monoclinic LaBrCl$_2$ [P2$_1$/m]
functional: r2SCAN+rVV10
volume of the conventional unit cell: 221.4 Å³
number of atoms in the cell: 8